First-principles data

Calculations on cubic PdAl₂ [Fm-3m, cubic] with r2SCAN yield a λe-ph of 0.42, a Σλ_ν/λ for the three lowest phonon branches (ν = 1–3) of 54 %, a superconducting transition temperature of 0.40 K, an anisotropic Tc of 0.41 K, a Tc (McMillan) of 0.50 K and an Allen–Dynes Tc of 0.51 K.
With r2SCAN, we obtain for TaGa2Al [I-4m2] a λe-ph of 0.12, a Σλ_ν/λ for the three lowest phonon branches (ν = 1–3) of 21 %, a superconducting transition temperature of 0.00 K, an anisotropic Tc of 0.00 K, an electronic heat capacity coefficient renormalised by electron-phonon coupling of 1.7 mJ/(K² mol of formula units) and a DOS at EF summed over both spin channels of 0.16 per eV per atom.
Calculations on hexagonal ScMo₂AlC₂ [P6₃/mmc, hexagonal] with r2SCAN yield a λe-ph of 0.61, a Σλ_ν/λ for the three lowest phonon branches (ν = 1–3) of 23 %, a superconducting transition temperature of 3.7 K, an anisotropic Tc of 4.3 K, a Tc (McMillan) of 4.6 K and an Allen–Dynes Tc of 4.7 K.
Calculations on tetragonal Y₂IrAl₄Ge₂ [I4/mmm, tetragonal] with r2SCAN yield a λe-ph of 0.23, a Σλ_ν/λ for the three lowest phonon branches (ν = 1–3) of 17 %, a superconducting transition temperature of 0.00 K, an anisotropic Tc of 0.00 K, an electronic heat capacity coefficient renormalised by electron-phonon coupling of 5.6 mJ/(K² mol of formula units) and a DOS at EF summed over both spin channels of 0.22 per eV per atom.
Calculations on Y2Zn17 [R-3m] with r2SCAN yield a λe-ph of 0.29, a Σλ_ν/λ for the three lowest phonon branches (ν = 1–3) of 10 %, a superconducting transition temperature of 0.00 K, an anisotropic Tc of 0.00 K, an electronic heat capacity coefficient renormalised by electron-phonon coupling of 12 mJ/(K² mol of formula units) and a DOS at EF summed over both spin channels of 0.20 per eV per atom.